formula & symmetry & method & result \\
\hline
Mn2GaCr3Se8 & R-3m & DFT (r2SCAN) & rms displacement at 298 K (Se, c) 0.088 Å; rms displacement at 298 K (Se, perpendicular to c) 0.088 Å \\
DyTlTe$_{2}$ & R$\bar{3}$m, #166 & r2SCAN+rVV10 & rms displacement at 298 K (Tl, c) 0.145 Å; rms displacement at 298 K (Tl, perpendicular to c) 0.153 Å; rms displacement at 298 K (Dy, c) 0.111 Å; rms displacement at 298 K (Dy, perpendicular to c) 0.094 Å; rms displacement at 298 K (Te, c) 0.105 Å; rms displacement at 298 K (Te, perpendicular to c) 0.099 Å \\
In$_{3}$Hg$_{2}$Ag$_{3}$Te$_{8}$ & P$\bar{4}$, #81 & r2SCAN+rVV10 & rms displacement at 298 K (Te, c) 0.146 Å; rms displacement at 298 K (Te, perpendicular to c) 0.140 Å \\
YVSe4 & P-1 & r2SCAN+rVV10 & rms displacement at 298 K (Y, a) 0.107 Å; rms displacement at 298 K (Y, b) 0.126 Å; rms displacement at 298 K (Y, c) 0.144 Å; rms displacement at 298 K (V, a) 0.107 Å; rms displacement at 298 K (V, b) 0.118 Å; rms displacement at 298 K (V, c) 0.129 Å \\
DySBr & Pmmn, #59 & r2SCAN+rVV10 & rms displacement at 298 K (Dy, a) 0.091 Å; rms displacement at 298 K (Dy, b) 0.088 Å; rms displacement at 298 K (Dy, c) 0.134 Å; rms displacement at 298 K (S, a) 0.102 Å; rms displacement at 298 K (S, b) 0.080 Å; rms displacement at 298 K (S, c) 0.133 Å \\
Li$_{2}$MoO$_{6}$Te & P2$_{1}$/c, #14 & DFT (r2SCAN) & rms displacement at 298 K (Te, a) 0.074 Å; rms displacement at 298 K (Te, b) 0.084 Å; rms displacement at 298 K (Te, c) 0.084 Å; rms displacement at 298 K (O, a) 0.100 Å; rms displacement at 298 K (O, b) 0.109 Å; rms displacement at 298 K (O, c) 0.105 Å \\
AgBaF$_{4}$ & I4/mcm, #140 & DFT (r2SCAN) & rms displacement at 298 K (Ag, c) 0.096 Å; rms displacement at 298 K (Ag, perpendicular to c) 0.125 Å; rms displacement at 298 K (Ba, c) 0.116 Å; rms displacement at 298 K (Ba, perpendicular to c) 0.102 Å; rms displacement at 298 K (F, c) 0.170 Å; rms displacement at 298 K (F, perpendicular to c) 0.161 Å \\
La$_{4}$CaSi$_{3}$O$_{13}$ & P6$_{3}$, #173 & DFT (r2SCAN) & rms displacement at 298 K (O, c) 0.096 Å; rms displacement at 298 K (O, perpendicular to c) 0.097 Å \\
MnNbSi & P$\bar{6}$2m, #189 & DFT (r2SCAN) & rms displacement at 298 K (Nb, c) 0.056 Å; rms displacement at 298 K (Nb, perpendicular to c) 0.057 Å; rms displacement at 298 K (Mn, c) 0.069 Å; rms displacement at 298 K (Mn, perpendicular to c) 0.060 Å; rms displacement at 298 K (Si, c) 0.061 Å; rms displacement at 298 K (Si, perpendicular to c) 0.064 Å \\
sodium orthoborate & P2$_{1}$/c, #14 & DFT (r2SCAN) & rms displacement at 298 K (O, a) 0.099 Å; rms displacement at 298 K (O, b) 0.116 Å; rms displacement at 298 K (O, c) 0.113 Å \\
Sr2Al6O11 & Pnnm & DFT (r2SCAN) & rms displacement at 298 K (O, a) 0.083 Å; rms displacement at 298 K (O, b) 0.084 Å; rms displacement at 298 K (O, c) 0.083 Å \\
SbB$_{2}$O$_{4}$F & P3$_{2}$, #145 & DFT (r2SCAN) & rms displacement at 298 K (F, c) 0.106 Å; rms displacement at 298 K (F, perpendicular to c) 0.128 Å \\
YPSe$_{3}$S & P$\bar{1}$, #2 & r2SCAN+rVV10 & rms displacement at 298 K (Se, a) 0.134 Å; rms displacement at 298 K (Se, b) 0.151 Å; rms displacement at 298 K (Se, c) 0.134 Å; rms displacement at 298 K (S, a) 0.132 Å; rms displacement at 298 K (S, b) 0.117 Å; rms displacement at 298 K (S, c) 0.167 Å \\
Cu(AsF6)F & Imma & DFT (r2SCAN) & rms displacement at 298 K (Cu, a) 0.084 Å; rms displacement at 298 K (Cu, b) 0.127 Å; rms displacement at 298 K (Cu, c) 0.141 Å; rms displacement at 298 K (As, a) 0.116 Å; rms displacement at 298 K (As, b) 0.138 Å; rms displacement at 298 K (As, c) 0.154 Å \\
AlO3Ti & P1 & r2SCAN+U & rms displacement at 298 K (O, a) 0.063 Å; rms displacement at 298 K (O, b) 0.064 Å; rms displacement at 298 K (O, c) 0.066 Å \\
monoclinic Cr$_{3}$Se$_{4}$ & - & DFT (r2SCAN) & rms displacement at 298 K (Cr, a) 0.085 Å; rms displacement at 298 K (Cr, b) 0.086 Å; rms displacement at 298 K (Cr, c) 0.084 Å; rms displacement at 298 K (Se, a) 0.088 Å; rms displacement at 298 K (Se, b) 0.083 Å; rms displacement at 298 K (Se, c) 0.082 Å \\
SnSc$_{2}$FeO$_{6}$ & P1, #1 & r2SCAN+U & rms displacement at 298 K (Sn, a) 0.059 Å; rms displacement at 298 K (Sn, b) 0.059 Å; rms displacement at 298 K (Sn, c) 0.062 Å; rms displacement at 298 K (O, a) 0.073 Å; rms displacement at 298 K (O, b) 0.073 Å; rms displacement at 298 K (O, c) 0.078 Å \\
AlCa$_{3}$N$_{3}$ & Cmce, #64 & DFT (r2SCAN) & rms displacement at 298 K (Ca, a) 0.092 Å; rms displacement at 298 K (Ca, b) 0.089 Å; rms displacement at 298 K (Ca, c) 0.082 Å; rms displacement at 298 K (Al, a) 0.070 Å; rms displacement at 298 K (Al, b) 0.072 Å; rms displacement at 298 K (Al, c) 0.073 Å \\
Ba2SrSi6O12N2 & P-3 & DFT (r2SCAN) & rms displacement at 298 K (Ba, c) 0.083 Å; rms displacement at 298 K (Ba, perpendicular to c) 0.100 Å; rms displacement at 298 K (Sr, c) 0.104 Å; rms displacement at 298 K (Sr, perpendicular to c) 0.087 Å; rms displacement at 298 K (Si, c) 0.073 Å; rms displacement at 298 K (Si, perpendicular to c) 0.065 Å \\
Rb3KTl2Cl6 & C2/m, no. 12 & r2SCAN+rVV10 & rms displacement at 298 K (Rb, a) 0.178 Å; rms displacement at 298 K (Rb, b) 0.179 Å; rms displacement at 298 K (Rb, c) 0.185 Å; rms displacement at 298 K (K, a) 0.179 Å; rms displacement at 298 K (K, b) 0.180 Å; rms displacement at 298 K (K, c) 0.173 Å \\
Hg$_{3}$AsS$_{4}$Br & P6$_{3}$mc, #186 & DFT (r2SCAN) & rms displacement at 298 K (Hg, c) 0.236 Å; rms displacement at 298 K (Hg, perpendicular to c) 0.147 Å; rms displacement at 298 K (As, c) 0.146 Å; rms displacement at 298 K (As, perpendicular to c) 0.121 Å; rms displacement at 298 K (S, c) 0.164 Å; rms displacement at 298 K (S, perpendicular to c) 0.126 Å \\
manganese tetraborate & Cmcm, #63 & r2SCAN+U & rms displacement at 298 K (Mn, a) 0.067 Å; rms displacement at 298 K (Mn, b) 0.070 Å; rms displacement at 298 K (Mn, c) 0.063 Å; rms displacement at 298 K (B, a) 0.059 Å; rms displacement at 298 K (B, b) 0.058 Å; rms displacement at 298 K (B, c) 0.058 Å \\
Al$_{2}$Fe$_{3}$Si$_{4}$ & Cmcm, #63 & DFT (r2SCAN) & rms displacement at 298 K (Fe, a) 0.058 Å; rms displacement at 298 K (Fe, b) 0.054 Å; rms displacement at 298 K (Fe, c) 0.052 Å; rms displacement at 298 K (Al, a) 0.070 Å; rms displacement at 298 K (Al, b) 0.067 Å; rms displacement at 298 K (Al, c) 0.069 Å \\
Mg$_{2}$MnP$_{2}$O$_{8}$ & P2$_{1}$/c, #14 & r2SCAN+U & rms displacement at 298 K (Mg, a) 0.083 Å; rms displacement at 298 K (Mg, b) 0.077 Å; rms displacement at 298 K (Mg, c) 0.085 Å; rms displacement at 298 K (Mn, a) 0.091 Å; rms displacement at 298 K (Mn, b) 0.076 Å; rms displacement at 298 K (Mn, c) 0.082 Å \\
LiInGeO4 & Pnma & DFT (r2SCAN) & rms displacement at 298 K (Li, a) 0.169 Å; rms displacement at 298 K (Li, b) 0.141 Å; rms displacement at 298 K (Li, c) 0.120 Å; rms displacement at 298 K (In, a) 0.065 Å; rms displacement at 298 K (In, b) 0.066 Å; rms displacement at 298 K (In, c) 0.069 Å \\
GaIrTh & P$\bar{6}$2m, #189 & DFT (r2SCAN) & rms displacement at 298 K (Th, c) 0.073 Å; rms displacement at 298 K (Th, perpendicular to c) 0.073 Å; rms displacement at 298 K (Ir, c) 0.071 Å; rms displacement at 298 K (Ir, perpendicular to c) 0.086 Å; rms displacement at 298 K (Ga, c) 0.075 Å; rms displacement at 298 K (Ga, perpendicular to c) 0.086 Å \\
AuNi$_{3}$YB & P6/mmm, #191 & DFT (r2SCAN) & rms displacement at 298 K (B, c) 0.073 Å; rms displacement at 298 K (B, perpendicular to c) 0.080 Å \\
AlGaSe4Sr & P4/nbm & r2SCAN+rVV10 & rms displacement at 298 K (Sr, c) 0.138 Å; rms displacement at 298 K (Sr, perpendicular to c) 0.109 Å; rms displacement at 298 K (Ga, c) 0.081 Å; rms displacement at 298 K (Ga, perpendicular to c) 0.113 Å; rms displacement at 298 K (Al, c) 0.088 Å; rms displacement at 298 K (Al, perpendicular to c) 0.106 Å \\
Y2SnTe4 & C2/m & r2SCAN+rVV10 & rms displacement at 298 K (Y, a) 0.127 Å; rms displacement at 298 K (Y, b) 0.107 Å; rms displacement at 298 K (Y, c) 0.105 Å; rms displacement at 298 K (Sn, a) 0.135 Å; rms displacement at 298 K (Sn, b) 0.135 Å; rms displacement at 298 K (Sn, c) 0.146 Å \\
Zn$_{3}$MgS$_{4}$ & I$\bar{4}$2m, #121 & DFT (r2SCAN) & rms displacement at 298 K (Mg, c) 0.105 Å; rms displacement at 298 K (Mg, perpendicular to c) 0.104 Å; rms displacement at 298 K (Zn, c) 0.104 Å; rms displacement at 298 K (Zn, perpendicular to c) 0.104 Å; rms displacement at 298 K (S, c) 0.093 Å; rms displacement at 298 K (S, perpendicular to c) 0.093 Å \\
BiSr$_{4}$NTe & I4mm, #107 & r2SCAN+rVV10 & rms displacement at 298 K (Sr, c) 0.112 Å; rms displacement at 298 K (Sr, perpendicular to c) 0.110 Å; rms displacement at 298 K (Bi, c) 0.094 Å; rms displacement at 298 K (Bi, perpendicular to c) 0.104 Å; rms displacement at 298 K (N, c) 0.124 Å; rms displacement at 298 K (N, perpendicular to c) 0.087 Å \\
Co2(AsO4)Cl & P21/m & r2SCAN+U & rms displacement at 298 K (O, a) 0.098 Å; rms displacement at 298 K (O, b) 0.101 Å; rms displacement at 298 K (O, c) 0.099 Å; rms displacement at 298 K (Cl, a) 0.081 Å; rms displacement at 298 K (Cl, b) 0.104 Å; rms displacement at 298 K (Cl, c) 0.105 Å \\